Computed values

compound; space group; functional; result; experiment
rhombohedral strontium hafnate; No. 148; r2SCAN meta-GGA; "lowest q = 0 optical phonon frequency ν_opt (minus sign if imaginary) 115.7 cm^-1; average κL at room temperature 7.738 W/m·K; phonon thermal conductivity κph in the plane normal to c at room temperature 8.603 W/m·K; mean phonon thermal conductivity κph at room temperature, excluding phonon-isotope scattering 7.755 W/m·K"; SrHfO3 (orthorhombic perovskite, Pnma): thermal conductivity 4.54 W/(m K) (ceramic, 298 K, 91% dense, laser flash)
CaPtGa; P63/mmc; DFT (PBEsol); lowest q = 0 optical phonon frequency ν_opt (minus sign if imaginary) 48.18 cm^-1; -
Mo2Zn; P-3m1; DFT-LDA; lowest q = 0 optical phonon frequency ν_opt (minus sign if imaginary) 119.9 cm^-1; -
half-Heusler TaCoSn; -; DFT-LDA; lowest q = 0 optical phonon frequency ν_opt (minus sign if imaginary) 189.5 cm^-1; -